First-principles data

We ran r²SCAN on EuNiSi2 (Cmcm) and found that its largest spin magnetic moment in an atom-centered sphere is 6.65 μ_B.